Computed values

NiEr3Si3 in C2/m; r2SCAN; energy above the convex hull: 7 meV atom⁻¹; N(EF): 0.54 per eV per atom; Sommerfeld constant without mass enhancement: 8.96 mJ/(mol K²); crystallographic density Dx: 8.06 g cm⁻³
TiAsTe4 in C2/m; r²SCAN+rVV10; energy above the convex hull: 58 meV atom⁻¹; cohesion energy: 3.36 eV atom⁻¹; N(EF): 0.44 per eV per atom; Sommerfeld constant without mass enhancement: 6.24 mJ/(mol K²); crystallographic density Dx: 6.25 g cm⁻³; E_form (SOC): -0.363 eV atom⁻¹